vanadium nickel germanide (VNiGe) (No. 62), (1 1 0) facet, 4.6 Å thick film by GGA-PBEsol → calculated energy gap 0.00 eV
Na2LiAlH6 (Fm-3m) by r²SCAN → valence-band separation Ev1 − Ev2 2.29 eV
magnesium cadmium zinc oxide (Mg6CdZnO8) (No. 123) by r²SCAN → r2SCAN Boltzmann-transport lattice thermal conductivity κl along the best-conducting direction at room temperature 11.66 W m-1 K-1
PbNiB2O6 (No. 148) by r2SCAN+U, with HSE06's ε∞ → highest zone-centre vibrational frequency including the LO shift 1373 cm⁻¹
Y2Ag3ZnAl4 (P-4m2) by r²SCAN → bulk modulus K 90 GPa
TiIr2Cu (P4/mmm) by HSE12 → calculated energy gap 0.00 eV
vanadium indium oxide (V3InO6) (No. 146) by HISS (remark: doubtful) → calculated energy gap 3.36 eV
lithium copper arsenide (LiCuAs2) (No. 33), temperature: 300 by Boltzmann equation in r2SCAN → mean κ_lat at room temperature obtained by solving the phonon Boltzmann equation with r2SCAN force constants 3.63 W m-1 K-1, smallest principal value of the lattice thermal conductivity tensor at room temperature from the Boltzmann transport equation with r²SCAN 3.30 W m-1 K-1, ratio of maximum to minimum directional lattice thermal conductivity at room temperature from the Boltzmann transport equation with the r2SCAN functional 1.21, mean relative phonon linewidth at room temperature (BTE, r2SCAN) 3.43 %, Wigner coherence term as a fraction of the total lattice thermal conductivity at room temperature (r2SCAN, Boltzmann transport) 4.66 %
calcium vanadium oxide (Ca2VO4) (No. 55), AFM, alternating (010) planes by GGA-PBEsol → volume 11.8 Å³/atom
HfNbGeC (P-3m1) by r²SCAN → mean imaginary part of the interband dielectric function from 800 to 2500 nm 35
BaSbO2I (No. 63) by HSE → calculated energy gap 3.58 eV
intermetallic ZrRuCoAl (No. 216) by GGA-PBEsol → volume 14.3 Å³/atom